Computed values

| Compound | Symmetry | Functional | Remark | Result |
|---|---|---|---|---|
| AgAl4CuNi | Pm | EAM (force field) | doubtful: it relaxed to a cell whose proportions differ from the given one's by over 8% | cell volume V 214.7 Å³; number of formula units Z 2 |
| Ga2Ge2Ta | Pnma | r2SCAN | - | volume of the unit cell (80 atoms) 1445 Å³ |
| ZnB2C8N8 | P-3m1 | HSE06+D3 | - | cell volume (Z = 1) 290.9 Å³ |
| As3Bi2Ga3In2 | R3m | PET-OMat-S (machine-learned potential) | - | unit cell volume (hexagonal axes) 889.2 Å³; number of formula units Z 3 |